First-principles data

compound & space group & functional & valence-band spin-splitting energy [meV] & spin-orbit-induced spin splitting in the conduction band [meV] \\
\hline
C$_7$H$_4$ONBr & P2$_1$ & r2SCAN+SOC & 5 & 0.00 \\